Simulation summary

- KHg(BC3N3)(CN) (No. 14): r2SCAN NN C–N separation 1.16 Å, NN B–C separation 1.56 Å, NN Hg–C separation 2.11 Å, NN K–N separation 2.82 Å
- Rb4Sc3PaSe8 (R-3m): r2SCAN+rVV10 Bader volume averaged over Rb sites 27.4 Å³, Bader volume averaged over Sc sites 11.4 Å³, Bader volume averaged over Pa sites 21.7 Å³, Bader volume averaged over Se sites 35.6 Å³
- SrSnO3 (No. 167), hole carriers: r2SCAN+SOC max. power factor/τ (T = 300 K) 23 ×10¹⁰ W/(m K² s), max. power factor/τ (T = 600 K) 47 ×10¹⁰ W/(m K² s), max. power factor/τ (T = 900 K) 56 ×10¹⁰ W/(m K² s)
- Ba6Ga2Bi (Immm): r2SCAN enthalpy of formation -0.52 eV atom⁻¹
- MgCuP (No. 216): r2SCAN density 4.05 g/cm^3, energy relative to the most stable decomposition products 57 meV atom⁻¹, atomization energy per atom 3.45 eV atom⁻¹
- TmAlGe (No. 63): r2SCAN C44 56.6 GPa, C55 49.3 GPa, C66 87.4 GPa
- CaPb4Te5 (No. 87), temperature: 600, bands: hse06, carriers: holes, doping: 19: phonons at Γ and the response to a field (r2SCAN+rVV10) low-frequency dielectric constant used as input to AMSET 97.5, effective phonon energy for polar optical scattering 15 meV
- NbAuZn2 (P4/mmm): r2SCAN Vzz at the Nb nucleus 7.20 ×10²¹ V/m², EFG asymmetry parameter η at the Nb site 0.00, modulus of the niobium nuclear quadrupole coupling e²Qq/h 55.7 MHz, highest NQR transition frequency for Nb 9.29 MHz, Vzz at the Zn nucleus -2.07 ×10²¹ V/m², EFG asymmetry parameter η at the Zn site 0.00
- LiBeN2H5F4 (No. 33): r2SCAN+SOC valence-band spin-splitting energy 0.00 meV, energy separation of the spin-split conduction bands 0.00 meV
- Nb2ZnGa5 (No. 65), on the lattice of Hf2ZnGa5: PBEsol near-Fermi-level density of states (DOS, window half-width ≈ 0.2 eV) 0.292 states/eV per atom
- Cs2RbTlO3 (C2/m): r2SCAN+rVV10 shifted to the HSE06 gap lowest photon energy with direct absorption coefficient α_dir ≥ 1 μm⁻¹ 3.10 eV, theoretical absorption onset energy minus bandgap 0.09 eV, lowest photon energy with direct absorption coefficient α_dir ≥ 10 μm⁻¹ 3.53 eV, linear absorption coefficient (direct transitions, 589 nm) 0.00 per μm, ideal solar cell efficiency η (thickness L = 0.5 μm, direct absorption) 3.4 %
- Sr2Ir3PdSi4 (No. 115): r2SCAN Bader volume averaged over Sr sites 16.3 Å³, Bader volume averaged over Ir sites 24.9 Å³, Bader volume averaged over Pd sites 19.1 Å³, Bader volume averaged over Si sites 12.9 Å³